Calculated properties

## Cs2B12H12 (Fm-3), conduction-band electrons
HSE06 + SOC results
thermopower S with 1e+18 carriers/cm³ at 600 K: -512 uV/K
thermopower S with 1e+19 carriers/cm³ at 600 K: -316 uV/K
thermopower S with 1e+20 carriers/cm³ at 600 K: -138 uV/K

## copper zinc indium sulfide Cu2ZnIn2S5 (Cm), mobile holes (h⁺)
r2SCAN + SOC results
remark: The undoped crystal's own electrons and holes change the coefficient by 10 μV/K or more up to 10¹⁹ per cm³ at 600 K and up to 10²⁰ at 900 K, and the second set's often at heavier doping and lower temperature too. Those values, of which some even have their sign reversed, hang on the gap, and on giving electrons and holes the same relaxation time. r2SCAN usually makes a gap too narrow. HSE06 gives these bands a gap of 1.17 eV
thermopower S with 1e+18 carriers/cm³ at 600 K: -82 uV/K
thermopower S with 1e+19 carriers/cm³ at 600 K: 343 uV/K
thermopower S with 1e+20 carriers/cm³ at 600 K: 205 uV/K
thermopower S with 1e+21 carriers/cm³ at 600 K: 68 uV/K